formula & space group & theory & result \\
\hline
ordered Cd0.25Zn0.75Se & No. 215 & r2SCAN & net magnetization 0.0 μB/atom \\
PbHfF6 (lead hafnium fluoride) & No. 166 & HSE06 & calculated minimum vertical gap between the valence and conduction bands 7.30 eV \\